First-principles data

DFT-r2SCAN predicts that a (1 0 0)-oriented half-Heusler DyNiBi surface (terminated by half a layer of Ni, with DyBi beneath) has a surface energy per unit area of 1.2 J/m^2.